{"compound": "amorphous 24.2Al2O3–46HfO2–29.8ZrO2 (mol%)", "method": "r2SCAN+rVV10", "remark": "a learned potential made the glass", "mean Born charge (Al) [e]": 3.02, "mean Born charge (Hf) [e]": 4.88, "mean Born charge (O) [e]": -2.31, "mean Born charge (Zr) [e]": 4.93}
{"compound": "amorphous Al0.77La0.23O1.018N0.321", "method": "r2SCAN+rVV10", "remark": "a learned potential made the glass", "mean Born charge (Al) [e]": 2.62, "mean Born charge (La) [e]": 3.98, "mean Born charge (N) [e]": -2.38, "mean Born charge (O) [e]": -2.12}